DyWB4 in Pbam, at 300 K; r²SCAN; lattice thermal conductivity within one 100 nm grain (a): 14 W/(m K); lattice thermal conductivity within one 100 nm grain (b): 11 W/(m K); lattice thermal conductivity within one 100 nm grain (c): 14 W/(m K)